Simulation summary

ReBr<sub>4</sub> [C2/m] by r²SCAN+rVV10 → net magnetic moment 0.00 μB/formula unit